{"formula": "PtBiCsO3", "sg": "C2/m", "xc": "r2SCAN", "volume of the unit cell [Å³]": 587.0, "number of atoms in the cell": 24}
{"formula": "In2Bi2BaO7", "sg": "R32", "xc": "PBEsol", "volume of the unit cell (hexagonal axes) [Å³]": 747.9, "number of formula units Z": 3}
{"formula": "Sr2NiPdB2N2", "sg": "P-4m2", "xc": "r2SCAN", "unit-cell volume (Z = 1) [Å³]": 111.7, "volume per atom [Å³]": 13.96}
{"formula": "CoIrMn2", "sg": "C2/m", "xc": "PET-OMat-S (machine-learned potential)", "remark": "not the ground state", "volume of the unit cell (Z = 2) [Å³]": 93.86, "volume per atom [Å³]": 11.73}
{"formula": "Ru2TiSi", "sg": "Fm-3m", "xc": "SCAN", "conventional cell volume (Z = 4) [Å³]": 209.0}
{"formula": "MnCoSb6", "sg": "C2/m", "xc": "PBEsol", "conventional cell volume [Å³]": 752.4, "number of atoms in the cell": 32}
{"formula": "VNb8", "sg": "I4/mmm", "xc": "HSE06", "unit cell volume [Å³]": 311.9, "number of formula units Z": 2}
{"formula": "Cu3RhN", "sg": "Pm-3m", "xc": "PBE", "volume of the unit cell [Å³]": 57.83, "number of formula units Z": 1}